VCs2Cl3F (Immm, no. 71); r²SCAN+U+rVV10 shifted to the HSE06 gap; real part of the refractive index for E ∥ a at 589 nm: 1.67; index of refraction along b at a wavelength of 589 nm: 1.71; index of refraction for c-polarized light (589 nm): 1.72
Zn3CdSe2Te2 (Cm, no. 8), +1.2% isotropic strain within the (001) plane; AM05; computed band gap: 0.51 eV
Fe2CoS3 (Pmmn, no. 59); DFT-r2SCAN; maximum on-site magnetic moment: 3.00 Bohr magnetons; saturation magnetisation μ_0M_s: 0.00 T; energy gain of the FM state over the most stable alternative spin configuration: -282 meV per magnetic atom
AuIr2Nb2 (P4/mbm, no. 127); DFT-r2SCAN; unscreened Drude plasma energy: 4.46 eV; minimum unscreened plasma energy over polarizations: 4.27 eV; lowest plasmon excitation energy: 12.88 eV; solar absorptance αs (opaque): 43 %; light transmittance τv of a 10 nm layer: 18 %; energy width ΔE of the hyperbolic window: 0.00 eV
Mg5Be2Se3Te4 (R3m); DFT-HSE06; computed min. direct gap: 2.549 eV
NbGaO4 (C2/m, no. 12), gap: HSE06, wavelength: 589, pitch: 265, height: 471; Meep, on r²SCAN with the gap of HSE06; efficiency η of a metalens zone (λ = 589 nm): 56.6 %
HfSnS2Te2 (P2/m), sheet, 2 layers; rev-vdW-DF2; cleavage energy Ecl: 0.29 J m-2
SnSe3 (P4/nmm, no. 129); DFT-r2SCAN (remark: doubtful: it relaxed to a cell whose proportions differ from the given one's by over 8%); D(E) averaged from about 0.2 eV below to about 0.2 eV above EF: 0.324 states/eV per atom
GaAlBSb3 (Cm); DFT-PBEsol; E_form: 0.13 eV/atom
Nb3Si2(110) [P4/mbm]/Pb2ZrTiO6(100) [I4mm] [perovskite (110)] junction; r²SCAN+rVV10; shortest interatomic distance across the interface: 1.71 Å; interface dipole Δ: 0.56 eV
Y3SnN (Cmcm); DFT-r2SCAN; average Bader volume of Y: 18.4 Å3; average Bader volume of Sn: 41.3 Å3; average Bader volume of N: 16.9 Å3
zinc-blende ZnS (F-43m), Al on Zn's site next to a vacancy of Zn; DFT-r2SCAN (remark: the host may rearrange around Al_Zn–v_Zn(+1)); metastable donor level (+/0) above Ev: -0.01 eV
Cu5Se4O12Cl2 (P21/c, no. 14); DFT-r2SCAN; modulus of rigidity (G): 19.9 GPa; Young's modulus (Y): 50.7 GPa; Poisson's ratio (μ): 0.28; mass density: 4.33 g/cc; bulk modulus (K): 34.9 GPa; universal anisotropy index (5G_V/GR + KV/KR − 6): 0.95
AlAu6Sr (P4/mmm, no. 123); DFT-r2SCAN; ωp: 5.36 eV; Fermi velocity vF (rms): 7.56 ×10⁵ m/s; figure of merit ρ0λ: 14.1 ×10⁻¹⁶ Ω m²; smallest principal plasma frequency: 5.18 eV; maximum plasma energy ħω_p: 5.71 eV; figure of merit ρλ along the optimal transport axis: 11.7 ×10⁻¹⁶ Ω m²
WSn2F8 (C2/m, no. 12); DFT-HSE06; size of the largest magnetic moment inside any tungsten atomic sphere: 0.93 Bohr magnetons
Y2ScP (R-3m, no. 166); TPSS; volume: 27.3 Å³/atom
ScSeO3Cl (P21/m, no. 11); DFT-PBEsol; ⟨ε∞⟩: 3.777; long-wavelength refractive index n∞ averaged over polarisation directions: 1.944
In3NAsSb (Cm); DFT-HSE06; D(E) averaged from about 0.4 eV below to about 0.4 eV above EF: 0.133 states/eV per atom
V4C3 (Cmmm, no. 65), (110) surface, C-terminated, with 2 V beneath; DFT-r2SCAN; E_vac − EF: 5.79 eV
Ga-1212 (GaCu2PrSr2O7); DFT-r2SCAN; b-axis hole effective mass: 0.34 m₀; effective hole mass along the crystallographic c axis: 0.52 m₀
ThTlBr5 (Immm, no. 71); r²SCAN+rVV10; average net Bader charge per Tl atom: 0.76 e; average net Bader charge per Th atom: 2.46 e; average net Bader charge per Br atom: -0.64 e
B2 RhY, (111) surface, terminated by a half layer of Rh, with Y beneath; DFT-r2SCAN; E_surf: 1.52 J m-2
FeSO3 (R-3); r²SCAN+U; magnetic moment: 0.00 μB per atom
AgInxAl1−xTe2 (x = 0.5) (I-42d, no. 122), chemically disordered alloy; r²SCAN+rVV10; volume: 31.8 Å³/atom